r2SCAN gives rhombohedral RhCo₂Sc₄ in R3̄m a unit cell volume (hexagonal axes, Z = 3) of 368.6 Å³.
r²SCAN+rVV10 predicts that Rb2AgCl3F in Immm has a unit cell volume (Z = 2) of 362.0 Å³.
r²SCAN+rVV10 predicts that monoclinic Ho₂O₆S in C2/c has a unit cell volume (36 atoms) of 411.1 Å³.
r2SCAN predicts that cubic AlCdPdHf in F4̄3m has a unit cell volume (Z = 4) of 281.8 Å³ and a volume per atom of 17.61 Å³.